DFT results

crystal, symmetry, case, functional, static permittivity
chalcopyrite silver aluminium diselenide, I-42d, +2% uniaxial strain along [001], r2SCAN, 8.5